CuInSn2O6 in Pmm2
functional: DFT-r2SCAN
net magnetic moment: 0.21 μB/formula unit

Al3Mn2Ru in No. 123
functional: DFT-r2SCAN
remark: another spin order may be lower
total spin moment per formula unit: 6.22 μB